Calculated properties

| crystal | symmetry | method | remark | result |
|---|---|---|---|---|
| GaAlTe3 | Cc | r²SCAN+SOC | The undoped crystal's own electrons and holes change the coefficient by 10 μV/K or more up to 10¹⁸ per cm³ at 900 K, and the second set's often at heavier doping and lower temperature too. Those values hang on the gap, and on giving electrons and holes the same relaxation time. r2SCAN usually makes a gap too narrow. HSE06 gives these bands a gap of 1.23 eV | intrinsic electrical conductivity divided by the relaxation time at 600 K 0.0011 ×10¹⁸ per Ω m s; intrinsic electrical conductivity divided by the relaxation time at 900 K 0.033 ×10¹⁸ per Ω m s |
| GeTe2 | I-42d | r²SCAN+SOC | The undoped crystal's own electrons and holes change the coefficient by 10 μV/K or more up to 10¹⁹ per cm³ at 600 K and up to 10²⁰ at 900 K, and the second set's often at heavier doping and lower temperature too. Those values, of which some even have their sign reversed, hang on the gap, and on giving electrons and holes the same relaxation time. r2SCAN usually makes a gap too narrow. HSE06 gives these bands a gap of 0.61 eV | a-axis electrical conductivity per relaxation time σ/τ of the undoped material at 300 K 0.0093 ×10¹⁸ per Ω m s; a-axis electrical conductivity per relaxation time σ/τ of the undoped material at 600 K 0.30 ×10¹⁸ per Ω m s; a-axis electrical conductivity per relaxation time σ/τ of the undoped material at 900 K 1.3 ×10¹⁸ per Ω m s; c-axis electrical conductivity per relaxation time σ/τ of the undoped material at 300 K 0.013 ×10¹⁸ per Ω m s; c-axis electrical conductivity per relaxation time σ/τ of the undoped material at 600 K 0.35 ×10¹⁸ per Ω m s; c-axis electrical conductivity per relaxation time σ/τ of the undoped material at 900 K 1.4 ×10¹⁸ per Ω m s |